With PBEsol, we obtain for Pd<sub>4</sub>Cu<sub>5</sub> (No. 12) (at the lattice parameters of Pd<sub>4</sub>Ag<sub>5</sub>) a DOS near E<sub>F</sub> (about ±0.2 eV) of 0.463 states/eV per atom.